Compound & Symmetry & Case & Functional & Remark & Surface energy [J/m2] \\
\hline
Na2Ge3P3 & C2/m & (001) surface & DFT (r2SCAN) & - & 0.3 \\
LiAg3Au3 intermetallic & Cmmm & (001) surface plane & DFT (r2SCAN) & - & 1.0 \\
tin tantalum oxide SnTa2O6 & C2/c & (100) surface plane & r2SCAN+rVV10 & - & 0.7 \\
(0001)-oriented Cs2HfB2O6 surface & R-3m & - & DFT (r2SCAN) & - & 0.1 \\
lanthanum aluminum germanide La3AlGe & Pmc21 & (010) surface plane & DFT (r2SCAN) & perhaps lowered by a distortion & 1.0 \\
(110)-oriented Sr3Ba2P3H surface & C2/m & - & DFT (r2SCAN) & - & 0.7 \\
holmium scandium oxide Ho3ScO6 & R-3 & (11-23) surface plane & DFT (r2SCAN) & - & 1.5 \\
Cs2TiF4Cl2 & C2/m & (010) surface, 6.9 Å film & DFT-LDA & doubtful: it includes the strain energy of another functional's geometry & 0.2 \\